DFT results

compound & symmetry & method & remark & result & expt. \\
\hline
LaCu$_2$Au$_4$ & P6$_3$/mcm & DFT (r2SCAN) & - & mass per unit volume 13.56 g/cc; E$_{hull}$ (compound itself excluded from the hull) 11 meV per atom; energy of cohesion 4.10 eV/atom; electronic DOS g(E$_F$) 0.39 per eV per atom & - \\
Ba$_2$SnS$_4$ & P2$_1$/c & DFT (r2SCAN) & - & mass per unit volume 4.21 g/cc; E$_{hull}$ (compound itself excluded from the hull) -7 meV per atom; energy of cohesion 4.42 eV/atom & density 4.24 g/cm³ (α, monoclinic, calculated from lattice parameters, X-ray) \\
Ti$_2$Mn$_2$Sn & Cmmm & DFT (r2SCAN) & - & mass per unit volume 6.24 g/cc & - \\
PtCuNi$_2$Al$_4$ & Amm2 & DFT (r2SCAN) & - & mass per unit volume 7.914 g/cc; avg. NN distance r$_{NN}$ 2.522 angstrom; lattice parameter a 2.979 angstrom; length of lattice vector b 5.865 angstrom; unit-cell edge length c 11.63 angstrom; ⟨d$_{NN}$⟩ (Cu site, 8-fold coordination) 2.555 angstrom & - \\
Ru$_2$Be$_2$Al & I4/mmm & DFT (r2SCAN) & - & mass per unit volume 7.25 g/cc; E$_{hull}$ (compound itself excluded from the hull) 260 meV per atom; energy of cohesion 5.11 eV/atom; electronic DOS g(E$_F$) 0.70 per eV per atom & - \\
Sc$_4$AgZn$_2$Al & C2 & DFT (r2SCAN) & - & mass per unit volume 4.820 g/cc; avg. NN distance r$_{NN}$ 2.902 angstrom; lattice parameter a 8.262 angstrom; length of lattice vector b 14.31 angstrom; unit-cell edge length c 8.262 angstrom; lattice parameter β (conventional cell) 109.5 ° & - \\
Cu & Fm-3m & DFT (r2SCAN) & - & mass per unit volume 9.23 g/cc; E$_{hull}$ (compound itself excluded from the hull) 0 meV per atom; energy of cohesion 3.89 eV/atom; electronic DOS g(E$_F$) 0.28 per eV per atom & density 8.96 g/cm³ (fc cubic, 293 K), cohesive energy 338 kJ/mol (fcc) \\
glassy Si–La–P–O (29.7 at.% Si, 2 at.% La, 1.7 at.% P and 66.6 at.% O) & - & r2SCAN+rVV10 & a learned potential made the glass & mass density ρ$_m$ 2.486 g/cc; Young's modulus (Y) 62.705 GPa; average cation coordination 4.124; avg. bond length 1.693 angstrom; formation energy relative to the pure elements -2.969 eV/atom & - \\
LaPdGeC & P4/nmm & DFT (r2SCAN) & - & mass per unit volume 7.432 g/cc; avg. NN distance r$_{NN}$ 2.190 angstrom; lattice parameter a 4.030 angstrom; unit-cell edge length c 9.080 angstrom; mean first-shell distance ⟨R⟩ for the C site 1.877 angstrom & - \\
MnFe$_6$Ge & P$\bar{6}$m2 & DFT (r2SCAN) & - & mass per unit volume 7.91 g/cc; E$_{hull}$ (compound itself excluded from the hull) 127 meV per atom; energy of cohesion 4.33 eV/atom; electronic DOS g(E$_F$) 0.52 per eV per atom & - \\
Li$_2$IrSi$_3$ & P6$_3$/mmc & DFT (r2SCAN) & - & mass per unit volume 5.70 g/cc; E$_{hull}$ (compound itself excluded from the hull) -27 meV per atom; energy of cohesion 4.56 eV/atom; electronic DOS g(E$_F$) 0.24 per eV per atom & - \\
BaCuSi$_2$O$_6$ & I4/mmm & DFT (r2SCAN) & - & mass per unit volume 4.22 g/cc; E$_{hull}$ (compound itself excluded from the hull) 7 meV per atom; energy of cohesion 5.92 eV/atom & - \\
Ba$_7$La$_{16}$Cu$_4$Pt$_4$SnO$_{40}$ & P1 & r2SCAN+U & - & mass per unit volume 7.36 g/cc; E$_{hull}$ (compound itself excluded from the hull) 53 meV per atom & - \\
CsFeMoO$_5$ & P3$_1$21 & DFT (r2SCAN) & - & mass per unit volume 3.57 g/cc; E$_{hull}$ (compound itself excluded from the hull) 56 meV per atom; energy of cohesion 5.17 eV/atom & - \\
BiScTe$_3$ & C2/c & r2SCAN+D4 & - & mass per unit volume 6.19 g/cc; E$_{hull}$ (compound itself excluded from the hull) 38 meV per atom & - \\
FeSiB & Cmcm & DFT (r2SCAN) & - & mass per unit volume 5.26 g/cc; E$_{hull}$ (compound itself excluded from the hull) 292 meV per atom; energy of cohesion 5.11 eV/atom; electronic DOS g(E$_F$) 0.33 per eV per atom & - \\
MnTe$_2$ & C2/m & rev-vdW-DF2 & - & mass per unit volume 6.848 g/cc; avg. NN distance r$_{NN}$ 2.671 angstrom; lattice parameter a 6.588 angstrom; length of lattice vector b 3.805 angstrom; unit-cell edge length c 6.000 angstrom; lattice parameter β (conventional cell) 90.05 ° & MnTe2 (Pa-3): density 6.15 g/cm³ (from lattice constant) \\
CuI2 & P42/nmc & r2SCAN+rVV10 & - & mass per unit volume 5.51 g/cc; energy of cohesion 2.49 eV/atom; electronic DOS g(E$_F$) 0.95 per eV per atom & - \\
Ag$_6$Cu$_3$Al$_2$In & C2/m & DFT (r2SCAN) & - & mass per unit volume 8.847 g/cc; avg. NN distance r$_{NN}$ 2.745 angstrom; lattice parameter a 9.797 angstrom; length of lattice vector b 5.633 angstrom; unit-cell edge length c 6.847 angstrom; lattice parameter β (conventional cell) 90.23 ° & - \\
LiNi3O6 & C2/m & r2SCAN+U+rVV10 & - & mass per unit volume 4.77 g/cc; E$_{hull}$ (compound itself excluded from the hull) 74 meV per atom & - \\
glassy GeTeSe (atomic ratio Ge:Te:Se = 37:39:24) & - & r2SCAN+rVV10 & a learned potential made the glass & mass density ρ$_m$ 5.022 g/cc; Young's modulus (Y) 21.892 GPa; average atomic coordination 2.760; avg. bond length 2.561 angstrom; formation energy relative to the pure elements -0.038 eV/atom & - \\
TiNb$_2$TaSi$_4$ & Pmm2 & DFT-PBEsol & - & mass per unit volume 7.134 g/cc; avg. NN distance r$_{NN}$ 2.610 angstrom; lattice parameter a 3.313 angstrom; length of lattice vector b 7.871 angstrom; unit-cell edge length c 4.703 angstrom; ⟨d$_{NN}$⟩ (Nb site, 12-fold coordination) 2.843 angstrom & - \\
SbBr2Cl9 & P-1 & r2SCAN+rVV10 & - & mass per unit volume 2.91 g/cc; E$_{hull}$ (compound itself excluded from the hull) 23 meV per atom; energy of cohesion 1.97 eV/atom & - \\
HfAl$_4$GeSb & P4/nmm & DFT (r2SCAN) & - & mass per unit volume 6.13 g/cc; E$_{hull}$ (compound itself excluded from the hull) 259 meV per atom; energy of cohesion 3.95 eV/atom; electronic DOS g(E$_F$) 0.43 per eV per atom & - \\
Ba2PtO3 & Imm2 & DFT (r2SCAN) & - & mass per unit volume 8.11 g/cc; E$_{hull}$ (compound itself excluded from the hull) -18 meV per atom; energy of cohesion 5.23 eV/atom & - \\
Zr$_3$Al & I4/mmm & DFT (r2SCAN) & - & mass per unit volume 5.89 g/cc; E$_{hull}$ (compound itself excluded from the hull) 34 meV per atom; energy of cohesion 5.44 eV/atom; electronic DOS g(E$_F$) 0.94 per eV per atom & Zr3Al (Pm-3m): density 5.971 g/cm³ (X-ray density) \\
antiperovskite Sr$_3$SnO & - & DFT (r2SCAN) & - & mass per unit volume 4.84 g/cc; E$_{hull}$ (compound itself excluded from the hull) -56 meV per atom; energy of cohesion 3.99 eV/atom & density 4.78 g/cm³ (perovskite type) \\
TiTaB$_2$ & P2$_1$/m & DFT (r2SCAN) & - & mass per unit volume 9.52 g/cc; E$_{hull}$ (compound itself excluded from the hull) -12 meV per atom; energy of cohesion 7.17 eV/atom; electronic DOS g(E$_F$) 0.34 per eV per atom & - \\
RbSr$_2$AsI$_2$ & P$\bar{3}$m1 & DFT (r2SCAN) & - & mass per unit volume 4.10 g/cc; E$_{hull}$ (compound itself excluded from the hull) 20 meV per atom; energy of cohesion 3.31 eV/atom & - \\
glassy Hf–Al–O–N (21.9 at.% Hf, 17.9 at.% Al, 39.8 at.% O and 20.5 at.% N) & - & r2SCAN+rVV10 & a learned potential made the glass & mass density ρ$_m$ 7.342 g/cc; Young's modulus (Y) 170 GPa; average cation coordination 5.25; avg. bond length 2.019 angstrom; formation energy relative to the pure elements -2.79 eV/atom & - \\
Ga(CO$_3$)F & P2$_1$/c & r2SCAN+rVV10 & - & mass per unit volume 4.12 g/cc; E$_{hull}$ (compound itself excluded from the hull) 3 meV per atom; energy of cohesion 5.30 eV/atom & - \\
SrCa$_2$AlO$_4$F & I4/mcm & DFT (r2SCAN) & - & mass per unit volume 4.07 g/cc; E$_{hull}$ (compound itself excluded from the hull) 5 meV per atom; energy of cohesion 5.85 eV/atom & - \\